Within PET-MAD-S 1.6+D3(BJ) (machine-learned potential), zinc blende MgSe is found to have a unit cell volume (Z = 4) of 207.5 Å³.
Within WC, InLiGeS₄ [I-4, tetragonal] is found to have a unit cell volume (Z = 2) of 329.4 Å³.
Dy2NF2 [P-3m1] was studied in r²SCAN+rVV10, where its unit cell volume equals 68.25 Å³ and its number of atoms in the cell equals 5.
SiGeO₄ [Cc, monoclinic] was studied in DFT (PBEsol), where its unit cell volume equals 374.9 Å³ and its number of formula units Z equals 4.
VNb₃S₁₀ [Pm, monoclinic] was studied in DFT (PBEsol), where its unit cell volume (Z = 1) equals 369.2 Å³.
ScBC [P6₃/mmc, hexagonal] was studied in r2SCAN meta-GGA, where its unit cell volume equals 107.3 Å³ and its number of atoms in the cell equals 12.
Ti₂Se [P4/nmm, tetragonal] was studied in revTPSS, where its unit cell volume (6 atoms) equals 105.0 Å³.
Mn₂O₄B [P2₁/c, monoclinic] was studied in HSE06 hybrid DFT, where its unit cell volume equals 288.4 Å³ and its number of formula units Z equals 4.
Within r2SCAN meta-GGA, Ni3Fe3Se5S3 [R3m] is found to have a unit cell volume (hexagonal axes, 42 atoms) of 761.0 Å³.
Within DFT (PBEsol), Ga5Sb3Se3 [Pmm2] is found to have a unit cell volume of 304.2 Å³ and a number of atoms in the cell of 11.
Within r2SCAN meta-GGA, PtCo₃ [Pmm2, orthorhombic] is found to have a unit cell volume of 48.32 Å³ and a number of formula units Z of 1.
LaMnO3 [R-3] was studied in PET-OMat-S (machine-learned potential) (remark: not the ground state), where its unit cell volume (hexagonal axes, Z = 6) equals 373.3 Å³.
CoSr₂O₃F [Aea2, orthorhombic] was studied in r2SCAN meta-GGA, where its unit cell volume equals 381.1 Å³ and its number of formula units Z equals 4.
PbMoO₂ [P3m1, trigonal] was studied in rev-vdW-DF2, where its unit cell volume (Z = 1) equals 57.87 Å³.
Within r2SCAN meta-GGA, CdCs₂Se₂O₆ [R-3m, rhombohedral] is found to have a unit cell volume (hexagonal axes) of 621.2 Å³ and a number of formula units Z of 3.
Li2RbPSe2S2 [Fmm2] was studied in PET-OMat-S (machine-learned potential), where its unit cell volume (Z = 4) equals 793.3 Å³.
C₆Te₂F₁₂ [P2₁/c, monoclinic] was studied in r2SCAN meta-GGA, where its unit cell volume equals 599.2 Å³ and its number of atoms in the cell equals 40.
I₃Br₂Cl [Cmcm, orthorhombic] was studied in r²SCAN+rVV10, where its unit cell volume (24 atoms) equals 853.4 Å³.
Within MACE-MPA-0 (machine-learned potential), TiNi [P2₁/m, monoclinic] (remark: doubtful) is found to have a unit cell volume of 55.24 Å³ and a number of formula units Z of 2.
Within r2SCAN meta-GGA, Co4Ge2P7S3 [P1] is found to have a unit cell volume (16 atoms) of 239.8 Å³.
Fe₄La₃CaO₁₂ [Pm, monoclinic] was studied in r2SCAN meta-GGA, where its unit cell volume (20 atoms) equals 235.0 Å³.
Ti₂LaKO₆ [Pmm2, orthorhombic] was studied in SevenNet-0 (machine-learned potential), where its unit cell volume (10 atoms) equals 123.7 Å³.
Li₁₁NaP₄ [P3m1, trigonal] was studied in r²SCAN+rVV10, where its unit cell volume (16 atoms) equals 244.2 Å³.
Al₄PAs₃ [Pm, monoclinic] was studied in RPBE, where its unit cell volume equals 186.4 Å³ and its number of formula units Z equals 1.
RuTi₃ [Immm, orthorhombic] was studied in r2SCAN meta-GGA, where its unit cell volume (Z = 2) equals 125.4 Å³.
HgMg₄S₄Te [Cm, monoclinic] was studied in r2SCAN meta-GGA, where its unit cell volume (20 atoms) equals 498.4 Å³.
Within PET-OMAD-S (machine-learned potential), Ta₈V [I4/mmm, tetragonal] is found to have a unit cell volume (Z = 2) of 309.4 Å³.
Within DFT (PBEsol), WMoTiO₉ [P4mm, tetragonal] is found to have a unit cell volume of 167.4 Å³ and a number of formula units Z of 1.
Within PBE0, spinel Cr₂FeS₄ [Fd-3m, cubic] is found to have a unit cell volume of 1012 Å³ and a number of formula units Z of 8.
Within RPBE, Au₂NaK [P4/mmm, tetragonal] is found to have a unit cell volume of 114.0 Å³ and a number of formula units Z of 1.
Within vdW-DF3-opt1, PtRu₂Nb [C2/m, monoclinic] is found to have a unit cell volume of 117.3 Å³ and a number of formula units Z of 2.
HgClI [P-4m2, tetragonal] was studied in PBE+D3(BJ), where its unit cell volume equals 203.4 Å³ and its number of atoms in the cell equals 6.